Computed values

At the SevenNet-l3i5 (machine-learned potential) level, MnFeCo₆ (Fm3̄m) shows a volume of the unit cell of 351.5 Å³, a number of atoms in the cell of 32 and a volume per atom of 10.98 Å³. According to GGA-PBEsol, AgPbInS₃ (Cm) has a volume of the unit cell of 315.3 Å³, a number of formula units Z of 2 and a volume per atom of 26.28 Å³. At the PET-OMat-S (machine-learned potential) level, NbMoHf₂O₈ (C222) shows a volume of the unit cell of 337.5 Å³ and a number of atoms in the cell of 24. According to GGA-PBEsol, Pt₂NI (P4̄m2) has a volume of the unit cell (4 atoms) of 73.18 Å³. According to r²SCAN, Ti₂Mn₄Al₃ (P3̄m1) has a volume of the unit cell (Z = 1) of 127.8 Å³ and a volume per atom of 14.20 Å³. At the DFT-LDA level, AgAl (P2/m) shows a volume of the unit cell of 94.73 Å³ and a number of atoms in the cell of 6. According to vdW-DF-cx, hcp Ru has a volume of the unit cell (2 atoms) of 26.74 Å³ and a volume per atom of 13.37 Å³. According to GGA-PBEsol, WC-type ZrS (P6̄m2) has a volume of the unit cell (Z = 1) of 34.55 Å³. According to r2SCAN+U, Mg6ZnCoO8 (P4/mmm) has a volume of the unit cell of 150.4 Å³ and a number of atoms in the cell of 16. At the GGA-PBEsol level, Ga₂RuIr (Fm3̄m) shows a volume of the unit cell of 215.8 Å³ and a number of atoms in the cell of 16. According to B3PW91, half-Heusler LiCdSb has a volume of the unit cell (12 atoms) of 301.0 Å³. According to HSE, BaLu2Se3 (P-3m1) has a volume of the unit cell of 155.5 Å³, a number of formula units Z of 1 and a volume per atom of 25.92 Å³. At the GFN1-xTB (tight binding) level, InGaN₂ (P3m1) shows a volume of the unit cell of 59.91 Å³ and a number of formula units Z of 1. At the r²SCAN level, CoNi2RhIr (P21/m) shows a volume of the unit cell (10 atoms) of 122.0 Å³. At the HSE12s level, Zr₁₂Cu₃Ni (I4/mmm) shows a volume of the unit cell (32 atoms) of 648.7 Å³ and a volume per atom of 20.27 Å³. At the r²SCAN level, Zr2NbAg (P4/mmm) shows a volume of the unit cell of 81.06 Å³ and a number of formula units Z of 1.